Simulation summary

r2SCAN+rVV10 run on C₈H₁₁N₉O₅ [P2₁/m] finished: electron mass (at 10° from a) = 2.1 m_e, electron mass (along b) = 3.7 m_e, electron mass (at 10° from the normal to the ab plane) = 5.4 m_e
r2SCAN run on CaScF₅ [Immm] finished: electron mass (along a) = 1.3 m_e, electron mass (along b) = 50 m_e
r2SCAN+rVV10 run on C18H12N4 [P-1] finished: electron mass (at 16° from [1−1−1]) = 0.83 m_e, electron mass (at 7° from [110]) = 6.4 m_e, electron mass (at 18° from [101]) = 13 m_e
r2SCAN+rVV10 run on Na2AgICl6 [P1] finished: electron mass (at 4° from [011]) = 0.33 m_e, electron mass (at 11° from [01−1]) = 3.0 m_e, electron mass (at 6° from the normal to the bc plane) = 30 m_e
r2SCAN run on HfH₂Te [R3m] finished: electron mass (in the ab plane) = 0.31 m_e, electron mass (along c) = 0.33 m_e
r2SCAN+rVV10 run on RbSiH [P2₁/m] finished: electron mass (along b) = 0.12 m_e, electron mass (at 9° from the normal to the ab plane) = 0.71 m_e, electron mass (at 9° from a) = 2.0 m_e
r2SCAN run on NaSrB₅O₉ [P2₁/c] finished: electron mass (at 5° from c) = 0.53 m_e, electron mass (along b) = 0.63 m_e, electron mass (at 5° from the normal to the bc plane) = 0.83 m_e
r2SCAN+rVV10 run on HfPoSe4 [P2/m] finished: electron mass (along b) = 0.21 m_e, electron mass (at 12° from c) = 0.47 m_e, electron mass (at 12° from the normal to the bc plane) = 1.3 m_e
r2SCAN+rVV10 run on Na₃LiU₃Se₈ [R-3m] finished: electron mass (in the ab plane) = 4.3 m_e
r2SCAN+U+rVV10 run on TlMnInBr₄ [P2₁/m] finished: electron mass (at 5° from c) = 0.47 m_e, electron mass (along b) = 0.54 m_e, electron mass (at 5° from the normal to the bc plane) = 0.80 m_e
r2SCAN run on Ca₃Th₂HfP₆ [C2/m] finished: electron mass (along b) = 0.24 m_e, electron mass (at 11° from [101]) = 0.25 m_e, electron mass (at 11° from [10−1]) = 0.33 m_e
r2SCAN+U+rVV10 run on RbCdVBr₆ [C2] finished: electron mass (along b) = 15 m_e, electron mass (at 16° from the normal to the bc plane) = 21 m_e